* tetragonal Y<sub>4</sub>SiS<sub>3</sub> (No. 139): DFT-r2SCAN interband ε2 (3 eV) 6.2, interband ε2 (5 eV) 5.4
* NiCuSi (P21/m): DFT-r2SCAN interband ε2 (3 eV) 10, interband ε2 (5 eV) 9.2